DFT results

DFT-PBE gives Mg2CdBiCl3 in P4/mmm, #123 a unit-cell volume of 184.0 Å³, a number of atoms in the cell of 7 and a volume per atom of 26.29 Å³.

DFT (r2SCAN) gives YSc2AlN4 in Cm, #8 a unit-cell volume (16 atoms) of 186.0 Å³.

PET-OMat-S (machine-learned potential) gives Fe3Te4 in C2/m (remark: not the ground state) a unit-cell volume of 279.3 Å³, a number of atoms in the cell of 14 and a volume per atom of 19.95 Å³.

PET-MAD-S 1.6 (machine-learned potential) predicts that Ga2Se2S in Cm, #8 has a unit-cell volume (20 atoms) of 525.4 Å³.

DFT (r2SCAN) gives Pd8Ga2Si in C2/m a unit-cell volume of 328.0 Å³ and a number of atoms in the cell of 22.

MACE-MPA-0 (machine-learned potential) predicts that ordered In0.75Ga0.25N in P3m1, #156 has a unit-cell volume (8 atoms) of 120.5 Å³ and a volume per atom of 15.07 Å³.

DFT-PBEsol predicts that Li2GaBTe4 in I-4, #82 has a unit-cell volume of 418.0 Å³ and a number of atoms in the cell of 16.

DFT-PBEsol predicts that CsCl-type CoFe has a unit-cell volume (Z = 1) of 21.95 Å³.

rev-vdW-DF2 gives TiTe2 in P6_3/mmc, #194 a unit-cell volume (Z = 2) of 164.6 Å³.

DFT (r2SCAN) predicts that YAgAu2Zn2 in P-3m1, #164 has a unit-cell volume of 111.4 Å³, a number of formula units Z of 1 and a volume per atom of 18.56 Å³.

r²SCAN+rVV10 predicts that Cs2Cr3P3 in Amm2, #38 has a unit-cell volume of 797.4 Å³, a number of formula units Z of 4 and a volume per atom of 24.92 Å³.

DFT-PBEsol predicts that ThCr2Si2-type SrCo2P2 in I4/mmm, #139 has a unit-cell volume of 160.0 Å³, a number of atoms in the cell of 10 and a volume per atom of 16.00 Å³.

vdW-DF-C09 gives LaAlSe2 in Pm, #6 a unit-cell volume of 97.16 Å³, a number of atoms in the cell of 4 and a volume per atom of 24.29 Å³.

DFT (r2SCAN) gives AgMnS2 in P6_3/mmc, #194 (remark: doubtful: it relaxed to a cell whose proportions differ from the given one's by over 8%) a unit-cell volume of 161.2 Å³ and a number of atoms in the cell of 8.

Stillinger-Weber (force field) predicts that CdHg4SSe4 in Imm2, #44 has a unit-cell volume of 548.9 Å³ and a number of formula units Z of 2.

DFT-PBE predicts that HfMnZn in Ama2 has a unit-cell volume of 365.1 Å³ and a number of atoms in the cell of 24.